Within r2SCAN+rVV10, Ba2Eu2BiAsO (I4mm) is found to have a Eu local moment of 6.65 μB, a Bi local moment of -0.05 μB, an As local moment of -0.07 μB and an O local moment of -0.08 μB.
Within r2SCAN, CoRh₄CuGa₂ (P4/mmm) is found to have a Co local moment of 2.32 μB, a Rh local moment of 0.37 μB and a Cu local moment of 0.04 μB.
Within r2SCAN+rVV10, CuNiMnSe₃ (P2₁/m) is found to have a Cu local moment of -0.08 μB, a Ni local moment of -0.78 μB and a Mn local moment of 3.65 μB.
CsCr₂ZrO₈ (P3̄m1) was studied in r2SCAN+U, where its Cr local moment equals 0.43 μB and its Zr local moment equals 0.05 μB.
Within r2SCAN, Sc₃Co₇Zn₂ (R3̄m) is found to have a Zn local moment of -0.05 μB.
Within r2SCAN, ordered Sr₀.₅Ca₀.₅GaAl (P3̄m1) is found to have a Ga local moment of -0.06 μB and an Al local moment of 0.07 μB.
SrMn2O6 (P-31m) was studied in r2SCAN+U, where its Mn local moment equals 2.31 μB and its O local moment equals -0.20 μB.
Hf2MnGa6 (C2/m) was studied in r2SCAN, where its Mn local moment equals 3.00 μB.
MnRh₂Cu (P4/mmm) was studied in r2SCAN, where its Mn local moment equals 3.61 μB, its Rh local moment equals 0.18 μB and its Cu local moment equals 0.14 μB.
Within r2SCAN+U+rVV10, Na₂MnCl₆ (R3̄) is found to have a Mn local moment of 3.19 μB and a Cl local moment of -0.06 μB.
Within r2SCAN+rVV10, K2PuO2Cl4 (C2/m) is found to have a Pu local moment of 1.62 μB and an O local moment of -0.10 μB.
WCo8 (I4/mmm) was studied in r2SCAN, where its W local moment equals -0.35 μB.
Within r2SCAN+rVV10, Cs₃NpBr₆ (P2₁/c) is found to have a Np local moment of 3.76 μB.
CuMg₁₄FeO₁₆ (P4/mmm) was studied in r2SCAN+U, where its Cu local moment equals -0.48 μB and its Fe local moment equals 3.69 μB.
Sr2CoHfO6 (P4/mmm) was studied in r2SCAN+U, where its Co local moment equals 2.49 μB.
Fe2Pd3Cu (P4/mmm) was studied in r2SCAN, where its Fe local moment equals 3.31 μB.